Crystal	Symmetry	Theory	Volume-specific absorption cross-section σ_abs/V of a small sphere in H₂O (400–700 nm) [μm²/μm³]	Volume-specific absorption cross-section σ_abs/V of a small sphere in H₂O (700–1350 nm) [μm²/μm³]
Y3Rh4In	R-3m	DFT (r2SCAN)	21	6.5
Pd2Au3In2	C2/m	DFT (r2SCAN)	25	3.4
NiCu3	R-3m	DFT (r2SCAN)	21	4.0
Mg3Ga4Al2	C2/m	DFT (r2SCAN)	7.0	4.0
Fe15Ir	Pm-3m	DFT (r2SCAN)	15	5.7
Mg8RhGe2	C2/m	DFT (r2SCAN)	10	3.5
Y2RuAl4Ge2	I4/mmm	DFT (r2SCAN)	14	6.3
Sr2Au7Sn	P-4m2	DFT (r2SCAN)	30	4.9
La3Pd3Bi4	I-43d	r2SCAN+rVV10	12	7.7
Pd8SnBi2	Immm	DFT (r2SCAN)	20	4.8
MnRhGe	Ima2	DFT (r2SCAN)	12	4.4
Li2RhGa	F-43m	DFT (r2SCAN)	24	4.7
Y3ScPt12	P4/mmm	DFT (r2SCAN)	8.0	5.2
YPdSi3	I4mm	DFT (r2SCAN)	11	4.5
SrPdPtSn2	P4/nmm	DFT (r2SCAN)	35	4.4
MgIr2Ga	Fm-3m	DFT (r2SCAN)	18	10
LaMgAu4In2	R-3m	DFT (r2SCAN)	18	3.4
Sr2YPt4Ge3	P-4m2	DFT (r2SCAN)	20	8.9
ZrAgAu2	Pmmn	DFT (r2SCAN)	21	5.7
La2Pt4Zn3In	P-4m2	DFT (r2SCAN)	21	5.0
VFe4Zn	F-43m	DFT (r2SCAN)	12	4.3
YAgZnAl	F-43m	DFT (r2SCAN)	14	6.1
MnNi6Ge	P4/mmm	DFT (r2SCAN)	14	4.0
Ta3AuN	Cmcm	DFT (r2SCAN)	12	4.3
Sc2HfRh3Si3	Amm2	DFT (r2SCAN)	13	5.6
IrPdGe2	P21/m	DFT (r2SCAN)	12	5.1
FeB4	P63/mmc	DFT (r2SCAN)	16	6.1
YCu2Ga5	Immm	DFT (r2SCAN)	9.3	3.1
CaLa4Y3S8	R-3m	DFT (r2SCAN)	49	9.6
YNiRh2B	P4/mmm	DFT (r2SCAN)	14	2.6
MoCo5	P-62m	DFT (r2SCAN)	7.6	3.3
SrRh3Ga2	P6/mmm	DFT (r2SCAN)	24	5.7